Simulation summary

Sr2CoSe3O9 (P-1) was studied in r²SCAN+U, where its MFP above which phonons contribute half of κ_L at room temperature from the Boltzmann transport equation with r²SCAN+U equals 17.8 nm and its Γ_4ph/Γ_total of heat-carrying phonons at room temperature (r2SCAN+U, BTE) equals 14.9 %.